Computed values

| formula | method | remark | result | observed |
|---|---|---|---|---|
| interface between Au(111) and Ga2O3(0001) (corundum type) | r²SCAN+rVV10 with HSE06 band edges | - | electron barrier 2.71 eV | Au on Ga2O3 (β): Schottky barrier for electrons 1.38 eV (I-V) |
| film of cubic Nb3Pt(100) on orthorhombic Sb2S3(100) | r²SCAN+rVV10 with HSE06 band edges | this method failed a lab check: a barrier's change between two metals on one substrate | electron barrier 0.621 eV; hole barrier 1.16 eV | - |
| Ni/Cd2SeTe(001) stack | r²SCAN with HSE06 band edges | this method failed a lab check: a barrier's change between two contacts on one III–V crystal; this method failed a lab check: a barrier's change between two nitrides or other such compounds on Si or Ge | electron barrier 0.22 eV; hole barrier 0.87 eV | - |
| film of fcc Au(100) on cubic BP(100) | r²SCAN+rVV10 with HSE06 band edges | this method failed a lab check: a barrier's change between two metals on one substrate | electron barrier 1.16 eV; hole barrier 0.791 eV | Au on BP: Schottky barrier for holes 0.87 eV (300 K, p-type, atomically clean surface, photoresponse) |
| film of fcc Cu(100) on tetragonal BaO2(001) | r²SCAN+rVV10 with HSE06 band edges | this method failed a lab check: a barrier's change between two metals on one substrate | electron barrier 2.30 eV; hole barrier 1.56 eV | - |
| film of cubic YPt3(110) on ferroelectric orthorhombic ZrO2(110) | r²SCAN+rVV10 with HSE06 band edges | this method failed a lab check: a barrier's change between two metals on one substrate | electron barrier 2.47 eV; hole barrier 3.03 eV | - |
| film of hexagonal WC(10-10) on cubic ScNiBi(100) | r²SCAN+rVV10 with HSE06 band edges | this method failed a lab check: a barrier's change between two metals on one substrate | electron barrier 0.38 eV; hole barrier -0.17 eV | - |
| film of C15 PrMg2(100) on cubic ZnSe(100) | r²SCAN+rVV10 with HSE06 band edges | this method failed a lab check: a barrier's change between two metals on one substrate; 4f levels left out | electron barrier 0.66 eV; hole barrier 1.68 eV | - |
| film of cubic MgPd(110) on cubic YNiBi(110) | r²SCAN+rVV10 with HSE06 band edges | this method failed a lab check: a barrier's change between two metals on one substrate | electron barrier 0.13 eV; hole barrier 0.09 eV | - |
| CuS/ZnO(000-1) stack | r²SCAN with HSE06 band edges | this method failed its lab check | electron barrier 1.68 eV; hole barrier 0.82 eV | - |
| interface between Ir(111) and rock salt-type CaO(110) | r²SCAN+rVV10 with HSE06 band edges | - | electron barrier 2.61 eV | - |
| film of tetragonal Ti5Te4(110) on cubic BaS(100) | r²SCAN+rVV10 with HSE06 band edges | this method failed a lab check: a barrier's change between two metals on one substrate | electron barrier 0.843 eV; hole barrier 2.22 eV | - |
| MoN on 6H-SiC(0001) | r²SCAN with HSE06 band edges | this method failed its lab check | electron barrier 1.26 eV; hole barrier 1.65 eV | - |
| film of fcc Ag(110) on orthorhombic Te2SO7(110), fit 3 | r²SCAN+rVV10 with HSE06 band edges | this method failed a lab check: a barrier's change between two metals on one substrate | electron barrier 1.82 eV; hole barrier 3.01 eV | - |
| film of hexagonal NiSb(10-11) on orthorhombic Sr2In2O5(100) | r²SCAN+rVV10 with HSE06 band edges | this method failed a lab check: a barrier's change between two metals on one substrate | electron barrier 0.84 eV; hole barrier 1.46 eV | - |
| single-layer InSe in contact with V(110) | r²SCAN+rVV10 with HSE06 band edges | the sheet didn't stay whole; this method failed a lab check: a barrier's change between two contacts, against spectra | electron barrier 0.832 eV; hole barrier 1.58 eV | - |
| film of fcc Au(100) on orthorhombic Te2SO7(010) | r²SCAN+rVV10 with HSE06 band edges | this method failed a lab check: a barrier's change between two metals on one substrate | electron barrier 0.499 eV; hole barrier 4.33 eV | - |
| film of δ-NbN(100) on rhombohedral NaScO2(10-14) | r²SCAN+rVV10 with HSE06 band edges | this method failed a lab check: a barrier's change between two metals on one substrate | electron barrier 1.46 eV; hole barrier 4.33 eV | - |
| RuAl(110) on CdF2(111) (fluorite structure) | r²SCAN+rVV10 with HSE06 band edges | - | electron barrier 0.35 eV | - |
| Fm-3m HfB12(110) on F-43m GaP(110) | r²SCAN+rVV10 with HSE06 band edges | this method failed a lab check: a barrier's change between two metals on one substrate | electron barrier 1.34 eV; hole barrier 0.871 eV | - |
| Co on InAlAs2(001) | r²SCAN with HSE06 band edges | this method failed a lab check: a barrier's change between two contacts on one III–V crystal; this method failed a lab check: a barrier's change between two nitrides or other such compounds on Si or Ge | electron barrier 0.57 eV; hole barrier 0.79 eV | - |
| interface between Ta(110) and lithiophosphate-type Li3PO4(010) | r²SCAN+rVV10 with HSE06 band edges | - | electron barrier 3.24 eV | - |
| film of L12 CuAu3(110) on cubic SiGe(110) | r²SCAN+rVV10 with HSE06 band edges | this method failed a lab check: a barrier's change between two metals on one substrate | electron barrier 0.865 eV; hole barrier 0.143 eV | - |
| Ta5Si3 on Si(001), with segregated In | r²SCAN with HSE06 band edges | this method failed its lab check | electron barrier 0.54 eV; hole barrier 0.58 eV | - |
| ScSe/ZnO(000-1) stack | r²SCAN with HSE06 band edges | this method failed its lab check | electron barrier -0.03 eV; hole barrier 2.53 eV | - |
| monolayer α-In2Se3 (octahedral In down) on Ti(10-10) | r²SCAN+rVV10 with HSE06 band edges | the sheet didn't stay whole; this method failed a lab check: a barrier's change between two contacts, against spectra | electron barrier -0.284 eV; hole barrier 1.82 eV | - |
| interface between CuAu(101) and Hf-terminated orthorhombic perovskite-type SrHfO3(010) | r²SCAN+rVV10 with HSE06 band edges | - | electron barrier 2.93 eV | - |
| PtGe/SiGe(110) stack | r²SCAN with HSE06 band edges | - | electron barrier 1.08 eV; hole barrier -0.0454 eV | - |
| film of cubic MgAu(110) on tetragonal MgF2(110) | r²SCAN+rVV10 with HSE06 band edges | this method failed a lab check: a barrier's change between two metals on one substrate | electron barrier 2.35 eV; hole barrier 7.28 eV | - |
| film of rhombohedral Bi(0001) on tetragonal Si3Ge(110) [diamond structure (100)] | r²SCAN+rVV10 with HSE06 band edges | this method failed a lab check: a barrier's change between two metals on one substrate | electron barrier 0.35 eV; hole barrier 0.48 eV | - |
| single-layer PtS2 in contact with Pt(100) | r²SCAN+rVV10 with HSE06 band edges | this method failed a lab check: a barrier's change between two contacts, against spectra | electron barrier 1.20 eV; hole barrier 1.45 eV | - |
| Fm-3m HoTe(100) on Fm-3m MgO(100) | r²SCAN+rVV10 with HSE06 band edges | this method failed a lab check: a barrier's change between two metals on one substrate; 4f levels left out | electron barrier 3.89 eV; hole barrier 2.80 eV | - |